Task: estimate the r²SCAN, with independent particles result for tetragonal Al4GeTe (P4/nmm).
Answer: imaginary part of the film's refractive index at 193 nm 2.28, n_film(193 nm) 0.56 and layer thickness d (OD = 3, λ = 193 nm) 51 nm

Task: estimate the r²SCAN+rVV10, with independent particles result for tetragonal HfTa2Sb (P4_2/mmc).
Answer: imaginary part of the film's refractive index at 193 nm 2.17, n_film(193 nm) 1.89 and layer thickness d (OD = 3, λ = 193 nm) 49 nm

Task: estimate the r²SCAN with the gap of HSE06, with independent particles result for hexagonal barium monoaluminate (P6_3).
Answer: imaginary part of the film's refractive index at 193 nm 0.01 and n_film(193 nm) 1.95